First-principles data

Th3Ni3Sb4 (R3m); r2SCAN meta-GGA; volume of the conventional unit cell (hexagonal axes, Z = 3): 794.7 Å³; volume per atom: 26.49 Å³
Hf3Sn (Fm-3m); GGA-PBEsol; volume of the conventional unit cell: 332.3 Å³; number of atoms in the cell: 16
Co4AsP3 (Pm); r2SCAN meta-GGA; unit cell volume: 94.40 Å³; number of formula units Z: 1
ZrSn2F8 (C2/m); r2SCAN+rVV10; volume of the conventional unit cell: 367.8 Å³; number of formula units Z: 2
orthorhombic YbH2; GGA-PBEsol; unit cell volume: 128.4 Å³; number of atoms in the cell: 12
ZnCN2 (R-3m); PET-OMAD-S (machine-learned potential); volume of the conventional unit cell (hexagonal axes): 126.2 Å³; number of formula units Z: 3
K2Na2PdSe4 (Cmmm); r2SCAN+rVV10; conventional cell volume (18 atoms): 468.7 Å³
LaClAt2 (R3m); r2SCAN+rVV10; unit cell volume (hexagonal axes): 473.3 Å³; number of formula units Z: 3
Cu2AuSn (F-43m); SCAN; unit cell volume: 251.1 Å³; number of atoms in the cell: 16
C14H4Se12 (P-1); r2SCAN+D3(BJ); conventional cell volume: 516.5 Å³; number of atoms in the cell: 30; volume per atom: 17.22 Å³
MnS5F (P1); rVV10 (remark: doubtful: a label or description may not fit the structure that was computed); cell volume: 141.4 Å³; number of atoms in the cell: 7
MnZnF4 (P1); HSE06 hybrid DFT (remark: not the ground state); cell volume V: 295.5 Å³; number of formula units Z: 4